Computed values

Cd2OS (Cmc21), holes
functional: HSE06 with spin–orbit coupling
Seebeck coefficient α for a doping density of 1e+18/cm³ at 900 K: 703 μV K⁻¹
Seebeck coefficient α for a doping density of 1e+19/cm³ at 900 K: 539 μV K⁻¹
Seebeck coefficient α for a doping density of 1e+20/cm³ at 900 K: 342 μV K⁻¹
Seebeck coefficient α for a doping density of 1e+21/cm³ at 900 K: 145 μV K⁻¹

Hf2 N4 Zr1 (Cmcm, orthorhombic), electrons
functional: HSE06 with spin–orbit coupling
Seebeck coefficient α for a doping density of 1e+18/cm³ at 900 K: -271 μV K⁻¹
Seebeck coefficient α for a doping density of 1e+19/cm³ at 900 K: -378 μV K⁻¹
Seebeck coefficient α for a doping density of 1e+20/cm³ at 900 K: -199 μV K⁻¹
Seebeck coefficient α for a doping density of 1e+21/cm³ at 900 K: -57 μV K⁻¹

wurtzite cuprous iodide (P63mc, hexagonal), holes
functional: r2SCAN with spin–orbit coupling
Seebeck coefficient α for a doping density of 1e+18/cm³ at 900 K: 668 μV K⁻¹
Seebeck coefficient α for a doping density of 1e+19/cm³ at 900 K: 470 μV K⁻¹
Seebeck coefficient α for a doping density of 1e+20/cm³ at 900 K: 278 μV K⁻¹
Seebeck coefficient α for a doping density of 1e+21/cm³ at 900 K: 120 μV K⁻¹

Cd1 Mg3 Te4 (P-43m, cubic), electrons
functional: r2SCAN with spin–orbit coupling
Seebeck coefficient α for a doping density of 1e+18/cm³ at 900 K: -460 μV K⁻¹
Seebeck coefficient α for a doping density of 1e+19/cm³ at 900 K: -271 μV K⁻¹
Seebeck coefficient α for a doping density of 1e+20/cm³ at 900 K: -129 μV K⁻¹